Calculated properties

P-3m1 CaZn2As2(0001) on P63/mmc SrCuAs(0001)
functional: r2SCAN+rVV10 with HSE06 band edges
valence offset (film less substrate): -0.95 eV
conduction offset (film less substrate): -0.27 eV

SnSe(010) [Cmcm] with an orthorhombic LaOS(201) overlayer
functional: r2SCAN+rVV10 with HSE06 band edges
valence offset (film less substrate): -1.02 eV
conduction offset (film less substrate): 1.00 eV

orthorhombic LiC(101) with a tetragonal Ca₄Sb₂O(001) overlayer
functional: r2SCAN+rVV10 with HSE06 band edges
valence offset (film less substrate): 2.85 eV
conduction offset (film less substrate): -0.432 eV

cubic ZnSe(110) with a cubic KTaO₃(110) overlayer
functional: r2SCAN+rVV10 with HSE06 band edges
valence offset (film less substrate): -3.36 eV
conduction offset (film less substrate): -2.28 eV